Computed values

| compound | symmetry | theory | wavelength (dip in reflectance) [nm] | reflectance (dip in reflectance) [%] |
|---|---|---|---|---|
| MgNi2RuC | P4/mmm | DFT (r2SCAN) | 390 | 35 |
| Zn5Al3 | R-3m | DFT (r2SCAN) | 570 | 73 |
| Sc4RhZnGa2 | R-3m | DFT (r2SCAN) | 460 | 43 |
| NbCr4Al | F-43m | DFT (r2SCAN) | 410 | 55 |
| Pt6InAs | P4/mmm | DFT (r2SCAN) | 580 | 58 |
| HfZrBiSb | P-6m2 | r2SCAN+rVV10 | 490 | 44 |
| LaYPTe | R3m | r2SCAN+rVV10 | 520 | 24 |
| LaRh2Ga | R-3m | DFT (r2SCAN) | 620 | 55 |